DFT results

When VCr2CoAs3 [C2/m] is calculated with r2SCAN+rVV10, the D_calc is 6.84 g cm⁻³, the decomposition energy (negative if stable) is 97 meV per atom, the crystal binding energy relative to isolated atoms is 4.14 eV per atom and the density of states at the Fermi level is 0.55 per eV per atom. When monoclinic HfZr4N [C2/c] is calculated with PBEsol, the total magnetic moment per atom is 0.00 μB/atom. When ZrMn2Cu3 [P4/mmm] is calculated with PBEsol, the heat of formation is 0.14 eV per atom. When rhombohedral AgScS2 [R-3m] is calculated with r2SCAN, the electron effective mass mn* (density of states) is 1.1 m0, the effective density of states at the conduction band edge at room temperature is 2.8e+19 cm⁻³, the spacing of the two lowest CBs is 0.76 eV, the hole effective mass is 0.59 m0, the valence-band density-of-states effective mass is 0.93 m0 and the Nv at room temperature is 2.2e+19 cm⁻³. When glassy Ta0.7Zr0.3O2.35 is calculated with r2SCAN+rVV10 (remark: a learned potential made the glass), the material density is 7.12 g cm⁻³. When orthorhombic Mg2FeO4 [Cmmm] is calculated with r2SCAN+U, the total magnetic moment per atom is 0.00 μB/atom. We ran r2SCAN+rVV10 on orthorhombic Sr3AsN [Imma] and found that its ΔE_hull is 9 meV per atom, its crystal binding energy relative to isolated atoms is 3.87 eV per atom and its D_calc is 4.50 g cm⁻³. We ran r2SCAN+rVV10 on the (10-1) face of monoclinic CsTaI6 [C2/c] and found that its surface energy per unit area is 0.15 J m⁻². We ran r2SCAN+U on ferrosilite (ferrous metasilicate) [Pbca] and found that its total magnetic moment per atom is 0.00 μB/atom. When VS3 [P21/m] is calculated with r2SCAN+rVV10, the vibrational free energy at 50 K is 49 meV per atom, the vibrational free energy at 100 K is 47 meV per atom, the vibrational free energy at 200 K is 36 meV per atom, the vibrational free energy at 298 K is 15 meV per atom, the vibrational free energy at 600 K is -88 meV per atom and the vibrational free energy at 1000 K is -282 meV per atom. We ran r2SCAN on rhombohedral LaNiRh2Ga4 [R-3m] and found that its D(EF) is 0.45 per eV per atom. When rhombohedral CaYTe2 [R-3m] is calculated with r2SCAN+rVV10, the unscreened Drude plasma energy is 4.06 eV, the smallest principal Drude plasma energy ħω_p is 3.31 eV, the ħω of the lowest plasmon is 1.63 eV, the interband absorption onset energy is 0.89 eV, the extent of the optically clear region above the plasmon energy is 0.27 eV and the absorptance averaged over the solar spectrum in the opaque limit is 62 %. We ran r2SCAN on YMnCoSi2 [I-4m2] and found that its local magnetic moment on Mn is 2.99 μB, its local magnetic moment on Co is 0.51 μB and its local magnetic moment on Si is -0.06 μB. We ran RPA+ on r2SCAN's orbitals on Ti_i diffusion in aluminum arsenide (+1 charge state, unpaired electrons: 3) and found that its 3D migration barrier is 1.93 eV. We ran r2SCAN with HSE06 band edges on a N-for-O substitution in tetragonal Sr3O(CO4) [I4/mcm] (Wyckoff 16l, x/a = 0.12, y/b = 0.62, z/c = 0.33) and found that its (+2/+1) double donor level above the valence band is 1.03 eV, its (+2/+1) double donor level below the conduction band is 5.55 eV, its (+1/0) donor level below the conduction band is 5.48 eV, its (0/-1) acceptor level above the valence band is 2.32 eV and its (0/-1) acceptor level below the conduction band is 4.27 eV. We ran r2SCAN on the (001) face of monoclinic Ge2Si3 [C2/c] (d_slab = 6.2 Å, hydrogen termination) and found that its conduction band minimum below the vacuum level is 3.01 eV. We ran r2SCAN with HSE06 band edges on TiPt8 deposited on cadmium selenide (0001) (remark: this method failed its lab check) and found that its n-type Schottky barrier is -0.17 eV and its p-type Schottky barrier is 1.58 eV. We ran r2SCAN on monoclinic Na2Th(PO4)2 [C2/c] (remark: elastically unstable) and found that its elastic modulus c46 is 25.6 GPa. We ran r2SCAN+rVV10 on D03 Mn3Ga [Fm-3m] (remark: not the ground state; doubtful: it includes the strain energy of another functional's geometry) and found that its heat of formation is 0.02 eV per atom. When tetragonal LuRu4B4 [I41/acd] is calculated with r2SCAN, the ρλ product along the least favorable axis is 23.9 ×10⁻¹⁶ Ω m². When amorphous Ge10P5Se78Te7 is calculated with r2SCAN with HSE06's shift (remark: a learned potential made the glass; this method failed a lab check: Tauc gap, between like materials), the calculated optical band gap Eg from the Tauc plot is 1.437 eV. We ran PET-OMat-S (machine-learned potential) on cubic MgZrIrGa [F-43m] and found that its GH is 47.76 GPa, its E_VRH is 128.3 GPa, its elastic stiffness constant C11 is 160.4 GPa, its elastic stiffness constant C12 is 125.0 GPa, its elastic stiffness constant C44 is 90.34 GPa and its isotropic Poisson ratio (VRH) is 0.344. When Ag2Al2Se2TeS [P1] is calculated with r2SCAN, the lowest zone-center optical phonon frequency (negative if imaginary) is 25.40 cm^-1, the average ε∞ is 6.300 and the directionally averaged long-wavelength refractive index is 2.510. We ran r2SCAN on rhombohedral Sr2Cu2Zn15 [R-3m] and found that its average net Bader charge per Sr atom is 1.31 e, its average net Bader charge per Cu atom is -0.19 e and its average net Bader charge per Zn atom is -0.15 e.